First-principles data

Calculations on P6222 TaGe2(10-10) on Amm2 BaTiO3(010) with r²SCAN+rVV10 with HSE06 band edges (remark: this method failed a lab check: a barrier's change between two metals on one substrate) yield an electron Schottky barrier of 0.16 eV and a hole Schottky barrier of 3.36 eV.
With r²SCAN+rVV10, we obtain for Ge replacing Si in BaSiP<sub>2</sub>O<sub>8</sub> (space group C2/m) (on 1 of 4 sublattice sites) (remark: doubtful: it includes the strain energy of another functional's geometry) a substitutional energy of 3.31 eV.